We ran r2SCAN on GeSiC (I-4m2) and found that its formation energy is 0.32 eV atom⁻¹.
We ran r2SCAN with HSE06 band edges on a CoSi2 contact on BeTe(001) (remark: this method failed a lab check: a barrier's change between two contacts on one III–V crystal; this method failed a lab check: a barrier's change between two nitrides or other such compounds on Si or Ge) and found that its barrier height ΦBn is 2.16 eV and its barrier height ΦBp is 0.245 eV.
We ran PBEsol on Mg3Te2Se (Immm) (remark: without LO-TO splitting) and found that its top zone-centre optical mode is 228 1/cm.
We ran r2SCAN on YAlB2O6 (R-3) and found that its mean atomic volume is 9.7 Å^3/atom.
When MgCu2SiS2Se2 (Fmm2) is calculated with PBEsol, the electron effective mass m* is 0.18 m_e.
We ran r2SCAN with HSE06 band edges on the v_O defect in PtLa2BaO5 (P4/mbm) (site 2b at 0 0 0.5, in the growth that favours it most) (remark: further charges may be stable) and found that its E_form at the VBM (q = +2) is -1.20 eV, its E_form at the VBM (q = +1) is 1.17 eV and its E_form at the VBM (q = 0) is 1.94 eV.
We ran r2SCAN + spin-orbit coupling on free holes in WBa2O5 (Pnma) (remark: The holes are so heavy that they may hop rather than move in bands, which the calculation assumes) and found that its Seebeck coefficient at 600 K and a carrier concentration of 1e+18 cm⁻³ is 806 μV K⁻¹, its Seebeck coefficient at 600 K and a carrier concentration of 1e+19 cm⁻³ is 608 μV K⁻¹, its Seebeck coefficient at 600 K and a carrier concentration of 1e+20 cm⁻³ is 410 μV K⁻¹ and its Seebeck coefficient at 600 K and a carrier concentration of 1e+21 cm⁻³ is 212 μV K⁻¹.
When CoVGe (Pnma) (-2.4% biaxial strain in the (001) plane) is calculated with PBEsol, the theoretical electronic band gap is 0.00 eV.
We ran PBEsol on pyrochlore Ta2Ca2O7 (+0.5% uniaxial strain along [110]) and found that its orientationally averaged effective hole mass (harmonic average) is 1.567 m_e, its E_strained − E_unstrained is 0.224 meV/atom and its uniaxial stress (tension positive) is 1.273 GPa.
We ran r2SCAN on BaSn2O6H6 (R-3) and found that its bulk modulus K is 15 GPa.
When Zn2AgLa8 (C2/m) is calculated with r2SCAN, the abs. cross section per particle volume (small sphere in water, 400–700 nm) is 17 μm²/μm³ and the abs. cross section per particle volume (small sphere in water, 700–1350 nm) is 3.7 μm²/μm³.
When CoCl2·4H2O (P2_1/c) is calculated with r2SCAN+U+rVV10 shifted to the HSE06 gap, the energy at which direct absorption first reaches 1 per micrometre is 5.22 eV, the theoretical E_onset − Eg is 0.33 eV, the energy at which direct absorption first reaches 10 per micrometre is 6.23 eV, the α_dir(589 nm) is 0.00 per μm and the ideal solar cell efficiency η (thickness L = 0.5 μm, direct absorption) is 0.0 %.
When PdTiZr (P4/nmm) (-1.6% biaxial strain in the (001) plane) is calculated with r2SCAN, the lowest Γ-point phonon frequency excluding acoustic modes (imaginary reported as negative) is 79.64 1/cm.
We ran DD-RSH-CAM on the N_i defect in rutile SnO2 (P4_2/mnm) (remark: further charges may be stable) and found that its zero-phonon transition energy for electron capture by the q = +3 defect is 2.25 eV, its avg. phonon energy (e⁻ capture at q = +3) is 100 meV and its classical electron capture barrier for charge state +3 is 0.08 eV.
We ran r2SCAN on CsKNiC4N4 (C2/c) and found that its ΔE_hull is 63 meV/atom, its atomization energy per atom is 5.28 eV atom⁻¹ and its density ρ is 2.60 g/cm³.
When Al7PdCa2 (P-4m2) is calculated with r2SCAN, the Ca 3d projected DOS at the Fermi level (states/eV per Ca atom) is 0.31, the Pd 4d projected DOS at the Fermi level (states/eV per Pd atom) is 0.22 and the Al 3p projected DOS at the Fermi level (states/eV per Al atom) is 0.26.
We ran r2SCAN on Pd14AuSb (Amm2) and found that its Pd 4d projected DOS at the Fermi level (states/eV per Pd atom) is 1.23, its Au 5d projected DOS at the Fermi level (states/eV per Au atom) is 0.17, its Sb 5s projected DOS at the Fermi level (states/eV per Sb atom) is 0.11 and its Sb 5p projected DOS at the Fermi level (states/eV per Sb atom) is 0.27.
When Cr2Na2AsS6 (C2/m) is calculated with r2SCAN, the Vzz(Na) is -0.43 ×10²¹ V/m², the EFG asymmetry (Na) is 0.29, the magnitude of the Na quadrupole coupling constant is 1.09 MHz, the highest ν_NQR(Na) is 0.550 MHz, the Vzz(Cr) is 1.04 ×10²¹ V/m² and the EFG asymmetry (Cr) is 0.29.
We ran r2SCAN+U on Mg5MnO6 (C2/m) and found that its formation energy is -2.85 eV atom⁻¹.
We ran r2SCAN + spin-orbit coupling on C7H15BrN2O (P2_1) and found that its magnitude of the valence-band spin splitting is 2 meV, its valence-band spin-splitting coefficient α is 0.06 eV Å and its energy separation of the spin-split conduction bands is 0.00 meV.
When FeMnAs (P-62m) is calculated with r2SCAN, the ρ × λ (worst axis) is 40.0 ×10⁻¹⁶ Ω m².
When Ta2Ti3C4 (C2/m) is calculated with r2SCAN, the modulus of rigidity (G) is 155 GPa and the E-modulus is 381 GPa.
We ran r2SCAN on PtPd2BaAs2 (I4/mmm) and found that its formation energy is -0.71 eV atom⁻¹.
We ran r2SCAN on La6Co2Sb (Immm) and found that its density of states at the Fermi energy including spin-orbit interaction is 0.82 per eV per atom.